First-principles data

compound, symmetry, case, theory, remark, result
ReK₃O₄, No. 121, -, r2SCAN, -, average partial charge on potassium by Bader partitioning 0.85 e; average partial charge on rhenium by Bader partitioning 2.13 e; average partial charge on oxygen by Bader partitioning -1.17 e
MnIr4, I4/m, -, r2SCAN + spin-orbit coupling, -, magnetocrystalline anisotropy energy per unit volume -1.92 MJ/m³; magnetic anisotropy energy (MAE) -0.84 meV per magnetic atom
Al₂CS, No. 122, "C self-interstitial (Cᵢ), defect formation energy minimized over growth conditions", r2SCAN with HSE06 band edges, further charges may be stable, formation energy (E_F = E_g/2) 2.75 eV
VAlNaO₄F, No. 15, -, G0W0 with the Bethe-Salpeter equation (from r2SCAN), "estimated for the indirect exciton, with the direct one at 3.76 eV", theoretical optical bandgap at the G0W0/BSE level 3.61 eV
Nb₅Ge(131) slab, No. 65, -, LDA, -, E_surf 2.23 J/m^2
Ga₂PdRhLa(100) slab, No. 129, thickness t = 4.3 Å, r2SCAN+SOC, -, DOS near E_F (about ±0.2 eV) 0.411 states/eV per atom
As₈Te₃, No. 166, -, r2SCAN, -, density ρ 5.80 g/cc; cohesion energy 2.65 eV atom⁻¹; DOS at the Fermi level 0.09 per eV per atom
HfNiGe, F-43m, at 600 K, r2SCAN, -, 100 × F_cubic/F_harmonic at classical thermal displacements 17; percent 4-phonon contribution to τ⁻¹ of heat-carrying phonons 6; off-diagonal contribution to lattice thermal conductivity in percent 1
WScF₆, No. 225, -, PBEsol, -, volume per atom 16.4 Å^3/atom
RuCo₂IrSi₄, No. 47, -, r2SCAN, -, volume per atom 11.8 Å^3/atom
TaCu₃Te₃Se, No. 160, -, r2SCAN, -, powder SHG coefficient 21.7 pm/V; max. d_SHG (all polarizations parallel) 31.5 pm/V; Miller's ratio 0.055 pm/V
C7H3F2N, P21/m, -, G0W0+BSE, -, binding energy of the first direct exciton 1.704 eV; E_opt (first bright exciton) 4.320 eV; refractive index at λ = 589 nm from the Bethe–Salpeter equation 1.696
BeYRbTe₃, No. 63, -, r2SCAN+rVV10, -, electric field gradient (EFG) V_zz at beryllium nuclei -0.26 ×10²¹ V/m²; Be-site field-gradient asymmetry parameter 0.73; magnitude of e²qQ/h at the Be site 0.337 MHz; max. NQR freq. (Be) 0.183 MHz
HfMn₃Ba₄O₁₂, No. 166, -, r2SCAN+U shifted to the HSE06 gap, -, RI at 589 nm (polarization ⊥ c) 2.23; refractive index for 589 nm light polarised parallel to the c-axis 2.35
CuMg2AlSe4, I-42m, "Cu on Mg's site, in the growth that favours it most", r2SCAN with HSE06 band edges, further charges may be stable, defect formation energy at the valence band maximum (q = 0) 0.30 eV; defect formation energy at the valence band maximum (q = -1) 1.46 eV
orthorhombic BaTiO₃ (100) on top of cubic SrZrO₃ (100), -, -, r2SCAN+rVV10, -, work of separation 3.11 J/m^2; shortest nearest-neighbour distance across the interface 1.89 Å; dipole-induced potential shift at the interface 1.94 eV
Ga₆IrSc₂, No. 65, -, r2SCAN, -, average imaginary part of the interband relative permittivity (800–2500 nm) 35
SnCd₂SiAs₄, No. 121, temperature: 600 K, r2SCAN+rVV10, -, 100 × F_cubic/F_harmonic at classical thermal displacements 26; percent 4-phonon contribution to τ⁻¹ of heat-carrying phonons 27; off-diagonal contribution to lattice thermal conductivity in percent 5
P4/nmm PrSF(001) on Pnnm OsP2(101), -, -, r2SCAN+rVV10, -, work of separation 1.43 J/m^2; shortest nearest-neighbour distance across the interface 2.53 Å; dipole-induced potential shift at the interface -0.446 eV
bixbyite In2O3, Ia-3, Mo on In's site next to a vacancy of In, PBE0, the host may rearrange around Mo_In–v_In(+3), charge-state transition level (+3/0) referenced to the VBM 1.59 eV
VMnF₅, No. 15, -, HSE06, -, max abs(m) in Mn atomic spheres 4.21 μ_B; max abs(m) in V atomic spheres 1.54 μ_B
Pd₃CaBa₂O₆, No. 69, "N atom occupying an O lattice site (NO), lattice site 16m, reduced coordinates (0, 0.12, 0.19)", r2SCAN with HSE06 band edges, -, charge-state transition level (0/−1) referenced to the VBM 1.47 eV; charge-state transition level (0/−1) under the CBM 1.59 eV
CrBiO₃(010) slab, No. 62, "terminated by a half-occupied layer of BiO, with O beneath, from the bulk band edges", HSE06, -, surface ionization potential (IP) 4.99 eV
Ca5PdAu4, P4/mmm, -, r2SCAN, -, Drude plasma energy ħΩ_p 5.96 eV; RMS Fermi velocity 7.43 ×10⁵ m/s; interconnect figure of merit ρλ 11.5 ×10⁻¹⁶ Ω m²; lowest Drude plasma frequency 5.92 eV; Drude plasma energy (maximum over directions) 5.98 eV; best-axis ρλ 11.0 ×10⁻¹⁶ Ω m²